Computed values

DFT (r2SCAN) predicts that AuPd2Ba (R-3m, rhombohedral) has a Vzz(Pd) of -11.4 ×10²¹ V/m², a η of the EFG at Pd of 0.53, a magnitude of CQ(Pd) of 183 MHz and a position of the highest-frequency peak in the palladium NQR spectrum of 52.2 MHz. r2SCAN+rVV10 gives PdIBr (P2_1/c, monoclinic) a Vzz(I) of -66.3 ×10²¹ V/m², a η of the EFG at I of 0.45, a magnitude of CQ(I) of 1104 MHz, a position of the highest-frequency peak in the iodine NQR spectrum of 319 MHz, a Vzz(Br) of -36.0 ×10²¹ V/m² and a η of the EFG at Br of 0.25.